Simulation summary

HSE gives Ru2Rh4Ni5 (space group P-1) a volume of the conventional unit cell of 133.9 Å³, a number of atoms in the cell of 11 and a volume per atom of 12.17 Å³.
r²SCAN gives V3MnRu2 (space group P4/mmm) a volume of the conventional unit cell (Z = 1) of 79.74 Å³.
r²SCAN gives CmCl3 (space group P63/m) a volume of the conventional unit cell (8 atoms) of 201.7 Å³.
GGA-PBEsol gives CaZrO3 (calcium zirconate) (space group I4/mcm) a volume of the conventional unit cell (Z = 4) of 259.1 Å³.
r²SCAN gives FeBe2 (space group P63/mmc) a volume of the conventional unit cell (Z = 8) of 207.4 Å³.
r²SCAN predicts that LaRhH3 (space group Pm-3m) has a volume of the conventional unit cell of 54.35 Å³ and a number of formula units Z of 1.
PET-OMAD-S (machine-learned potential) gives GeSi9 (space group I-4) a volume of the conventional unit cell of 405.3 Å³ and a number of atoms in the cell of 20.
r2SCAN+D3(BJ)-ATM+SOC gives KAgO (space group I4/mmm) a volume of the conventional unit cell (24 atoms) of 517.0 Å³.
r²SCAN gives ScAgS2 (space group P3m1) a volume of the conventional unit cell of 83.59 Å³ and a number of formula units Z of 1.
GGA-PBE predicts that LuSi (lutetium monosilicide) (space group Cmcm) has a volume of the conventional unit cell (Z = 4) of 160.2 Å³.
r2SCAN+rVV10 predicts that Si6C8N3F15 (space group P3) has a volume of the conventional unit cell of 791.0 Å³ and a number of atoms in the cell of 64.
optB88-vdW predicts that Hf2RuCu (space group Fm-3m) has a volume of the conventional unit cell (16 atoms) of 274.1 Å³.
PBEsol+D3 predicts that NaGeAs (space group P3m1) has a volume of the conventional unit cell (3 atoms) of 68.28 Å³ and a volume per atom of 22.76 Å³.
r²SCAN gives IrW23N48 (space group C222) a volume of the conventional unit cell of 2982 Å³, a number of atoms in the cell of 144 and a volume per atom of 20.71 Å³.
r²SCAN gives chalcopyrite zinc germanium arsenide a volume of the conventional unit cell (16 atoms) of 361.1 Å³ and a volume per atom of 22.57 Å³.
PET-OMAD-S (machine-learned potential) predicts that Hg3SnSeTe3 (space group P4/mmm) has a volume of the conventional unit cell of 215.0 Å³, a number of formula units Z of 1 and a volume per atom of 26.88 Å³.